Simulation summary

## Sr₃PtP₄ (Immm, no. 71)
r2SCAN meta-GGA results
imaginary part of the dielectric constant due to interband transitions at 0.5 eV: 6.3
imaginary part of the dielectric constant due to interband transitions at 0.75 eV: 4.2
imaginary part of the dielectric constant due to interband transitions at 1 eV: 2.5
imaginary part of the dielectric constant due to interband transitions at 1.25 eV: 2.1
imaginary part of the dielectric constant due to interband transitions at 1.5 eV: 3.1
imaginary part of the dielectric constant due to interband transitions at 2 eV: 14

## LuAuIn (P6̄2m, no. 189)
r2SCAN meta-GGA results
imaginary part of the dielectric constant due to interband transitions at 3 eV: 17
imaginary part of the dielectric constant due to interband transitions at 5 eV: 5.3

## BiHfSe (C2/m)
r2SCAN+rVV10 results
imaginary part of the dielectric constant due to interband transitions at 0.5 eV: 23
imaginary part of the dielectric constant due to interband transitions at 0.75 eV: 38
imaginary part of the dielectric constant due to interband transitions at 1 eV: 28
imaginary part of the dielectric constant due to interband transitions at 1.25 eV: 23
imaginary part of the dielectric constant due to interband transitions at 1.5 eV: 19
imaginary part of the dielectric constant due to interband transitions at 2 eV: 13

## Sr3Pd4Si2 (C2/m)
r2SCAN meta-GGA results
imaginary part of the dielectric constant due to interband transitions at 3 eV: 7.2
imaginary part of the dielectric constant due to interband transitions at 5 eV: 4.4

## Zr6AuBi (Pm-3)
r2SCAN meta-GGA results
imaginary part of the dielectric constant due to interband transitions at 3 eV: 9.9
imaginary part of the dielectric constant due to interband transitions at 5 eV: 7.8

## TaNbMnRu (P4mm, no. 99)
r2SCAN meta-GGA results
imaginary part of the dielectric constant due to interband transitions at 3 eV: 26
imaginary part of the dielectric constant due to interband transitions at 5 eV: 17

## La₃MgCu₃ (Cmcm, no. 63)
r2SCAN meta-GGA results
imaginary part of the dielectric constant due to interband transitions at 0.5 eV: 85
imaginary part of the dielectric constant due to interband transitions at 0.75 eV: 59
imaginary part of the dielectric constant due to interband transitions at 1 eV: 50
imaginary part of the dielectric constant due to interband transitions at 1.25 eV: 39
imaginary part of the dielectric constant due to interband transitions at 1.5 eV: 27
imaginary part of the dielectric constant due to interband transitions at 2 eV: 16

## LaAu5Al2 (Immm)
r2SCAN meta-GGA results
imaginary part of the dielectric constant due to interband transitions at 0.5 eV: 81
imaginary part of the dielectric constant due to interband transitions at 0.75 eV: 65
imaginary part of the dielectric constant due to interband transitions at 1 eV: 50
imaginary part of the dielectric constant due to interband transitions at 1.25 eV: 35
imaginary part of the dielectric constant due to interband transitions at 1.5 eV: 25
imaginary part of the dielectric constant due to interband transitions at 2 eV: 14

## WCrSi₄ (P4/mmm, no. 123)
r2SCAN meta-GGA results
imaginary part of the dielectric constant due to interband transitions at 3 eV: 16
imaginary part of the dielectric constant due to interband transitions at 5 eV: 28

## Sc₃Ir (Pnma, no. 62)
r2SCAN meta-GGA results
imaginary part of the dielectric constant due to interband transitions at 3 eV: 12
imaginary part of the dielectric constant due to interband transitions at 5 eV: 7.8

## Ta2WBe2 (P4/mbm)
r2SCAN meta-GGA results
imaginary part of the dielectric constant due to interband transitions at 0.5 eV: 47
imaginary part of the dielectric constant due to interband transitions at 0.75 eV: 40
imaginary part of the dielectric constant due to interband transitions at 1 eV: 33
imaginary part of the dielectric constant due to interband transitions at 1.25 eV: 26
imaginary part of the dielectric constant due to interband transitions at 1.5 eV: 24
imaginary part of the dielectric constant due to interband transitions at 2 eV: 17

## Mo₅Al (C2/m, no. 12)
r2SCAN meta-GGA results
imaginary part of the dielectric constant due to interband transitions at 3 eV: 26
imaginary part of the dielectric constant due to interband transitions at 5 eV: 16

## Ca₃Au₄Zn₄ (Immm, no. 71)
r2SCAN meta-GGA results
imaginary part of the dielectric constant due to interband transitions at 3 eV: 5.3
imaginary part of the dielectric constant due to interband transitions at 5 eV: 5.1

## Sc3Rh2Ga3Ge (P-62m)
r2SCAN meta-GGA results
imaginary part of the dielectric constant due to interband transitions at 0.5 eV: 33
imaginary part of the dielectric constant due to interband transitions at 0.75 eV: 29
imaginary part of the dielectric constant due to interband transitions at 1 eV: 35
imaginary part of the dielectric constant due to interband transitions at 1.25 eV: 35
imaginary part of the dielectric constant due to interband transitions at 1.5 eV: 28
imaginary part of the dielectric constant due to interband transitions at 2 eV: 23

## LaMg2In2 (I4/mmm)
r2SCAN meta-GGA results
imaginary part of the dielectric constant due to interband transitions at 3 eV: 10
imaginary part of the dielectric constant due to interband transitions at 5 eV: 4.7

## Ba5InGa5 (P-6m2)
r2SCAN meta-GGA results
imaginary part of the dielectric constant due to interband transitions at 3 eV: 15
imaginary part of the dielectric constant due to interband transitions at 5 eV: 4.7

## W₂NiRh (Pmm2, no. 25)
r2SCAN meta-GGA results
imaginary part of the dielectric constant due to interband transitions at 3 eV: 27
imaginary part of the dielectric constant due to interband transitions at 5 eV: 14

## Sc₄PtCu₂Ag (R3̄m, no. 166)
r2SCAN meta-GGA results
imaginary part of the dielectric constant due to interband transitions at 3 eV: 6.5
imaginary part of the dielectric constant due to interband transitions at 5 eV: 9.0

## Hf₆CoAl₂ (P6̄2m, no. 189)
r2SCAN meta-GGA results
imaginary part of the dielectric constant due to interband transitions at 0.5 eV: 47
imaginary part of the dielectric constant due to interband transitions at 0.75 eV: 33
imaginary part of the dielectric constant due to interband transitions at 1 eV: 24
imaginary part of the dielectric constant due to interband transitions at 1.25 eV: 24
imaginary part of the dielectric constant due to interband transitions at 1.5 eV: 22
imaginary part of the dielectric constant due to interband transitions at 2 eV: 18

## NiRh4Pt4 (I4/mmm)
r2SCAN meta-GGA results
imaginary part of the dielectric constant due to interband transitions at 3 eV: 13
imaginary part of the dielectric constant due to interband transitions at 5 eV: 4.7